Computed values

Crystal	Symmetry	System	experimental value	Method	Result
monoclinic RbSb2	C2/m, #12	-	-	r2SCAN+rVV10	vib. entropy (50 K) 37.8 J/(mol K); vib. entropy (100 K) 76.5 J/(mol K); vib. entropy (200 K) 123.9 J/(mol K); vib. entropy (298 K) 153.0 J/(mol K); vib. entropy (600 K) 204.6 J/(mol K); vib. entropy (1000 K) 242.7 J/(mol K)
tetragonal NiAg2In	I4/mmm, #139	same cell size and shape as AuAg2In	-	PBEsol+DMFT	Sommerfeld constant 8.692 mJ/(mol K²)
monoclinic Ca2FeSi2	C2/m, #12	-	-	DFT-r2SCAN	E_above_hull 94 meV per atom; cohesive energy per atom 4.03 eV atom⁻¹; total density of states (TDOS) at EF 0.24 per eV per atom; Sommerfeld parameter γ from the bare DOS at EF 2.80 mJ/(mol K²); calculated density 3.09 g/cm3
monoclinic Y6AsTe3S2	C2/m, #12	-	-	r2SCAN+rVV10	E_above_hull 31 meV per atom; cohesive energy per atom 5.45 eV atom⁻¹; total density of states (TDOS) at EF 0.31 per eV per atom; Sommerfeld parameter γ from the bare DOS at EF 8.9 mJ/(mol K²); calculated density 5.75 g/cm3; formation enthalpy with spin-orbit coupling -1.882 eV atom⁻¹
tetragonal Mo2TiC3	I4/mmm, #139	-	-	PBEsol+DMFT	Sommerfeld constant 6.630 mJ/(mol K²)
tetragonal ZnNiN	P4/mmm, #123	-	-	PBEsol+DMFT	Sommerfeld constant 7.551 mJ/(mol K²)
tetragonal FeIr	I41/amd, #141	-	-	DFT-r2SCAN	E_above_hull 104 meV per atom; cohesive energy per atom 5.99 eV atom⁻¹; total density of states (TDOS) at EF 0.69 per eV per atom; Sommerfeld parameter γ from the bare DOS at EF 3.24 mJ/(mol K²); calculated density 15.57 g/cm3; formation enthalpy with spin-orbit coupling -0.098 eV atom⁻¹
tetragonal K2MnV2O7	P-421m, #113	-	-	r2SCAN+U	vib. entropy (50 K) 37 J/(mol K); vib. entropy (100 K) 104 J/(mol K); vib. entropy (200 K) 216 J/(mol K); vib. entropy (298 K) 301 J/(mol K); vib. entropy (600 K) 480 J/(mol K); vib. entropy (1000 K) 624 J/(mol K)
tetragonal YIr4Zn8	I4/mmm, #139	-	-	DFT-r2SCAN	E_above_hull 33 meV per atom; cohesive energy per atom 3.81 eV atom⁻¹; total density of states (TDOS) at EF 0.31 per eV per atom; Sommerfeld parameter γ from the bare DOS at EF 9.5 mJ/(mol K²); calculated density 11.39 g/cm3; formation enthalpy with spin-orbit coupling -0.382 eV atom⁻¹
cubic ScFe4Ru	F-43m, #216	-	-	DFT-r2SCAN	E_above_hull 88 meV per atom; cohesive energy per atom 4.93 eV atom⁻¹; total density of states (TDOS) at EF 0.22 per eV per atom; Sommerfeld parameter γ from the bare DOS at EF 3.06 mJ/(mol K²); calculated density 7.50 g/cm3
monoclinic Ce6CO5	C2/m, #12	-	-	DFT-r2SCAN	E_above_hull 0.0 meV per atom; cohesive energy per atom 6.48 eV atom⁻¹; total density of states (TDOS) at EF 0.88 per eV per atom; Sommerfeld parameter γ from the bare DOS at EF 25.0 mJ/(mol K²); calculated density 7.96 g/cm3
tetragonal Mg2Rh5SnP2	P4/mbm, #127	-	-	DFT-r2SCAN	E_above_hull 55 meV per atom; cohesive energy per atom 4.78 eV atom⁻¹; total density of states (TDOS) at EF 0.35 per eV per atom; Sommerfeld parameter γ from the bare DOS at EF 8.2 mJ/(mol K²); calculated density 8.18 g/cm3; formation enthalpy with spin-orbit coupling -0.713 eV atom⁻¹
AlB2-type VB2	-	-	Sommerfeld coefficient 4.83 mJ/(mol K²)	PBEsol+DMFT	Sommerfeld constant 3.486 mJ/(mol K²)
tetragonal Co2PdPt4Cu	P4mm, #99	-	-	DFT-r2SCAN	E_above_hull 19 meV per atom; cohesive energy per atom 5.15 eV atom⁻¹; total density of states (TDOS) at EF 0.85 per eV per atom; Sommerfeld parameter γ from the bare DOS at EF 16.08 mJ/(mol K²); calculated density 16.05 g/cm3; formation enthalpy with spin-orbit coupling -0.122 eV atom⁻¹
tetragonal MgCo2P2	I4/mmm, #139	-	-	DFT-r2SCAN	E_above_hull 24 meV per atom; cohesive energy per atom 4.17 eV atom⁻¹; total density of states (TDOS) at EF 0.33 per eV per atom; Sommerfeld parameter γ from the bare DOS at EF 3.85 mJ/(mol K²); calculated density 5.34 g/cm3
monoclinic Zn(C2NF3)2(AsF6)2	P21/c, #14	-	-	r2SCAN+rVV10	heat capacity Cv at 50 K 140 J/(mol K); heat capacity Cv at 100 K 240 J/(mol K); heat capacity Cv at 200 K 386 J/(mol K); heat capacity Cv at 298 K 475 J/(mol K); heat capacity Cv at 600 K 591 J/(mol K); heat capacity Cv at 1000 K 637 J/(mol K)
Ca2NiIr	R3m	-	-	r2SCAN+rVV10	E_above_hull 96 meV per atom; cohesive energy per atom 4.45 eV atom⁻¹; total density of states (TDOS) at EF 0.90 per eV per atom; Sommerfeld parameter γ from the bare DOS at EF 8.48 mJ/(mol K²); calculated density 5.19 g/cm3; formation enthalpy with spin-orbit coupling -0.208 eV atom⁻¹
orthorhombic Co3Pd	Pmmn, #59	-	-	PBEsol+DMFT	Sommerfeld constant 103.80 mJ/(mol K²)
orthorhombic Zr4RhPd	Cmmm, #65	-	-	DFT-r2SCAN	E_above_hull 0.0 meV per atom; cohesive energy per atom 5.93 eV atom⁻¹; total density of states (TDOS) at EF 0.64 per eV per atom; Sommerfeld parameter γ from the bare DOS at EF 9.06 mJ/(mol K²); calculated density 8.09 g/cm3
hexagonal Sc4ZnC2S	P-6m2, #187	-	-	DFT-r2SCAN	E_above_hull 82 meV per atom; cohesive energy per atom 5.46 eV atom⁻¹; total density of states (TDOS) at EF 0.18 per eV per atom; Sommerfeld parameter γ from the bare DOS at EF 3.44 mJ/(mol K²); calculated density 3.85 g/cm3
hexagonal WMnP2	P63/mmc, #194	-	-	DFT-r2SCAN	E_above_hull 0.0 meV per atom; cohesive energy per atom 5.01 eV atom⁻¹; total density of states (TDOS) at EF 0.43 per eV per atom; Sommerfeld parameter γ from the bare DOS at EF 4.04 mJ/(mol K²); calculated density 8.94 g/cm3; formation enthalpy with spin-orbit coupling -0.498 eV atom⁻¹
orthorhombic SrCoN	Pnma, #62	-	-	DFT-r2SCAN	E_above_hull 31 meV per atom; cohesive energy per atom 4.33 eV atom⁻¹; total density of states (TDOS) at EF 0.24 per eV per atom; Sommerfeld parameter γ from the bare DOS at EF 1.68 mJ/(mol K²); calculated density 4.87 g/cm3
cubic Mn3Pd	Pm-3m, #221	-	-	PBEsol+DMFT	Sommerfeld constant 71.44 mJ/(mol K²)
tetragonal ScHfCu	P4/nmm, #129	-	-	DFT-r2SCAN	E_above_hull 52 meV per atom; cohesive energy per atom 4.89 eV atom⁻¹; total density of states (TDOS) at EF 0.77 per eV per atom; Sommerfeld parameter γ from the bare DOS at EF 5.43 mJ/(mol K²); calculated density 8.34 g/cm3; formation enthalpy with spin-orbit coupling -0.129 eV atom⁻¹
monoclinic Ca6Pt2O	P21/c, #14	-	-	DFT-r2SCAN	E_above_hull 62 meV per atom; cohesive energy per atom 4.19 eV atom⁻¹; total density of states (TDOS) at EF 0.32 per eV per atom; Sommerfeld parameter γ from the bare DOS at EF 6.84 mJ/(mol K²); calculated density 4.71 g/cm3; formation enthalpy with spin-orbit coupling -1.206 eV atom⁻¹
monoclinic Ru3Ni2Cu	C2, #5	-	-	PBEsol+DMFT	Sommerfeld constant 24.018 mJ/(mol K²)
Dy2Pd2Cd	P4/mbm	-	-	DFT-r2SCAN	vib. entropy (50 K) 43.5 J/(mol K); vib. entropy (100 K) 107.5 J/(mol K); vib. entropy (200 K) 187.0 J/(mol K); vib. entropy (298 K) 235.5 J/(mol K); vib. entropy (600 K) 322.0 J/(mol K); vib. entropy (1000 K) 385.5 J/(mol K)
cubic LaPd3Se4	Pm-3n, #223	-	-	r2SCAN, harmonic	ω_upper/ω_lower of the lowest phonon gap (r2SCAN, 1 if none) 1; zero-point vibrational energy (ZPVE) from the r2SCAN meta-GGA 25.6 meV per atom; lattice vibrational entropy (r2SCAN, T = 298 K) 311.2 J/(mol K)
cubic Ti3Sn	Pm-3m, #221	-	-	PBEsol+DMFT	Sommerfeld constant 18.464 mJ/(mol K²)
tetragonal Ti5Te4	I4/m, #87	-	-	PBEsol+DMFT	Sommerfeld constant 22.410 mJ/(mol K²)
orthorhombic Sc3Ni5Ga6	Pmmn, #59	-	-	DFT-r2SCAN	E_above_hull 30 meV per atom; cohesive energy per atom 4.34 eV atom⁻¹; total density of states (TDOS) at EF 0.55 per eV per atom; Sommerfeld parameter γ from the bare DOS at EF 18.1 mJ/(mol K²); calculated density 6.90 g/cm3
trigonal TaGeSi	P3212, #153	-	-	DFT-r2SCAN	E_above_hull 84 meV per atom; cohesive energy per atom 5.80 eV atom⁻¹; total density of states (TDOS) at EF 0.40 per eV per atom; Sommerfeld parameter γ from the bare DOS at EF 2.79 mJ/(mol K²); calculated density 10.25 g/cm3; formation enthalpy with spin-orbit coupling -0.299 eV atom⁻¹